Computed values

| Compound | Space group | Functional | Result |
|---|---|---|---|
| Pt2GeTe | P3m1, No. 156 | r²SCAN | cell volume 84.40 Å³; number of formula units Z 1 |
| HfTa2C2 | R-3m | r²SCAN | cell volume (hexagonal axes, Z = 3) 198.9 Å³; volume per atom 13.26 Å³ |
| NiO2 | R-3m, No. 166 | r²SCAN | cell volume (hexagonal axes) 92.34 Å³; number of atoms in the cell 9 |
| YAgPd6O8 | Pm-3, No. 200 | r²SCAN | cell volume 192.6 Å³; number of formula units Z 1 |
| LuCuSn | P63mc, No. 186 | GGA-PBEsol | cell volume (6 atoms) 119.0 Å³ |
| stannite Cu2CdSnSe4 | - | r²SCAN | cell volume (Z = 2) 392.8 Å³ |
| Al2PAs | R3m | PET-MAD-S 1.6 (machine-learned potential) | cell volume (hexagonal axes, 12 atoms) 260.3 Å³; volume per atom 21.70 Å³ |
| WTa | Cmmm, No. 65 | GGA-PBE | cell volume (Z = 2) 67.65 Å³ |
| LaRh6Sb4 | P-6m2, No. 187 | r²SCAN | cell volume 202.9 Å³; number of atoms in the cell 11 |
| MoMnF5 | C2/c, No. 15 | r²SCAN | cell volume 401.2 Å³; number of formula units Z 4 |
| ZnPtF6 | R-3, No. 148 | r²SCAN | cell volume (hexagonal axes) 295.0 Å³; number of atoms in the cell 24; volume per atom 12.29 Å³ |
| Y2CuO2 | I4/mmm, No. 139 | GGA-PBEsol | cell volume 171.6 Å³; number of atoms in the cell 10; volume per atom 17.16 Å³ |
| trigonal BaSi2 | P-3m1, No. 164 | r²SCAN | cell volume (3 atoms) 76.56 Å³; volume per atom 25.52 Å³ |
| AlNbSe2I5 | C2/m, No. 12 | rev-vdW-DF2 | cell volume 1258 Å³; number of atoms in the cell 36 |
| WMoAl10 | P312, No. 149 | r²SCAN | cell volume (12 atoms) 181.5 Å³ |
| auricupride (Cu3Au) | - | r2SCAN+D3 | cell volume 50.96 Å³; number of atoms in the cell 4; volume per atom 12.74 Å³ |
| TiNbRu4Rh2Al4 | C2/m, No. 12 | r2SCAN+D3(BJ)-ATM | cell volume (Z = 2) 331.6 Å³; volume per atom 13.82 Å³ |
| Mg7In4 | P-6m2, No. 187 | r²SCAN | cell volume (Z = 1) 257.4 Å³; volume per atom 23.40 Å³ |
| NiCu5 | C2/m, No. 12 | GGA-PBEsol | cell volume (12 atoms) 133.4 Å³ |
| cubic antiperovskite Ca3NBi | - | LDA | cell volume 110.7 Å³; number of formula units Z 1; volume per atom 22.14 Å³ |
| AgNiCuAl | P4mm, No. 99 | GGA-PBEsol | cell volume 51.97 Å³; number of atoms in the cell 4; volume per atom 12.99 Å³ |
| RuCoIrPtSi8 | Pmm2, No. 25 | GGA-PBE | cell volume (Z = 1) 179.2 Å³; volume per atom 14.93 Å³ |
| InAuSb2 | P3m1, No. 156 | GGA-PBE | cell volume 134.0 Å³; number of formula units Z 1 |
| Li2ThBi2 | P-3m1, No. 164 | r2SCAN+SOC | cell volume 142.4 Å³; number of atoms in the cell 5 |